First-principles data

YLu2Au3 (No. 123) was studied in LAK, where its cell volume V equals 137.5 Å³, its number of atoms in the cell equals 6 and its volume per atom equals 22.92 Å³. Within DFT (r2SCAN), SmAg4In (R3m) is found to have a cell volume V (hexagonal axes) of 369.2 Å³, a number of atoms in the cell of 18 and a volume per atom of 20.51 Å³. Within MACE-MPA-0 (machine-learned potential), Sb4S2SeTe3 (No. 44) is found to have a cell volume V of 577.5 Å³, a number of formula units Z of 2 and a volume per atom of 28.88 Å³. Pt3AuAl8 (No. 221) was studied in r²SCAN+rVV10, where its cell volume V (12 atoms) equals 207.5 Å³. Within r²SCAN+rVV10, In3Al3SiS8 (P4222) is found to have a cell volume V of 705.0 Å³, a number of atoms in the cell of 30 and a volume per atom of 23.50 Å³. ZrAl (P4/mmm) was studied in EAM (force field), where its cell volume V (Z = 1) equals 41.83 Å³. GeTa2O7 (No. 22) was studied in DFT-PBE, where its cell volume V (40 atoms) equals 610.4 Å³. Li4O (No. 129) was studied in DFT (r2SCAN), where its cell volume V equals 1050 Å³ and its number of formula units Z equals 16. L21 ScPd2In was studied in DFT (r2SCAN), where its cell volume V (Z = 4) equals 278.6 Å³ and its volume per atom equals 17.41 Å³. Within SevenNet-l3i5 (machine-learned potential), PtNi6CuAl8 (No. 47) is found to have a cell volume V (16 atoms) of 200.0 Å³ and a volume per atom of 12.50 Å³. Within PET-OMat-S (machine-learned potential), Sc3VRu4 (P4/mmm) is found to have a cell volume V of 126.1 Å³ and a number of atoms in the cell of 8. NaCl-type SrSe was studied in PBE+D3(BJ), where its cell volume V (8 atoms) equals 241.5 Å³. Within DFT (r2SCAN), TlCdInI2Br4 (No. 5) is found to have a cell volume V of 671.0 Å³ and a number of formula units Z of 2. Within hybrid DFT (HSE06), ScRuGa5 (No. 123) is found to have a cell volume V of 118.8 Å³ and a number of atoms in the cell of 7. Cs2NaTlBi2 (No. 72) was studied in r²SCAN+rVV10, where its cell volume V equals 991.9 Å³ and its number of formula units Z equals 4. Li3TaO4 (No. 12) was studied in hybrid DFT (HSE06), where its cell volume V (Z = 2) equals 149.8 Å³. CoNiSi4 (No. 166) was studied in MACE-MPA-0 (machine-learned potential), where its cell volume V (hexagonal axes, Z = 3) equals 236.5 Å³ and its volume per atom equals 13.14 Å³. willemite-II Si3N4 was studied in MS2, where its cell volume V (28 atoms) equals 267.0 Å³. NbSe2 (No. 194) was studied in GFN1-xTB (tight binding), where its cell volume V equals 105.2 Å³, its number of formula units Z equals 2 and its volume per atom equals 17.54 Å³. Hf2ZrSiO8 (No. 8) was studied in DFT-PBE, where its cell volume V (24 atoms) equals 312.8 Å³. Within DFT (r2SCAN), cubic LaAlO3 (No. 221) is found to have a cell volume V (5 atoms) of 54.17 Å³. Within HSE06+D3, SrSiOTeSe (No. 19) is found to have a cell volume V of 465.0 Å³ and a number of formula units Z of 4. KFeP (No. 194) was studied in DFT (r2SCAN), where its cell volume V equals 146.1 Å³ and its number of atoms in the cell equals 6. Within DFT (r2SCAN), Ti2Nb3C (No. 12) is found to have a cell volume V of 2441 Å³ and a number of atoms in the cell of 156.